Computed values

Pd4SiGe [No. 74]
functional: r2SCAN
unit-cell volume: 361.0 Å³
number of formula units Z: 4
volume per atom: 15.04 Å³

K5RbSi6B18 [No. 156]
functional: r2SCAN
unit-cell volume: 391.5 Å³
number of formula units Z: 1
volume per atom: 13.05 Å³

RuCuTi2 intermetallic [No. 225]
functional: MS-B86bl
unit-cell volume: 231.2 Å³
number of atoms in the cell: 16
volume per atom: 14.45 Å³

Nb4CrB6 (niobium chromium boride) [No. 65]
functional: r2SCAN
unit-cell volume: 231.0 Å³
number of atoms in the cell: 22

P2S16 [No. 8]
functional: r2SCAN+D4
unit-cell volume (Z = 2): 1044 Å³

cubic perovskite cesium calcium bromide [No. 221]
functional: PBEsol
unit-cell volume: 180.2 Å³
number of formula units Z: 1

CsNO2 (cesium nitrite) [No. 14]
functional: r2SCAN+rVV10
unit-cell volume: 308.3 Å³
number of atoms in the cell: 16

Si3Sb4 [No. 176]
functional: PBE
unit-cell volume (Z = 2): 461.1 Å³